First-principles data

Within r2SCAN, CaLaRhPt [Amm2] is found to have a conventional cell volume (Z = 2) of 186.2 Å³.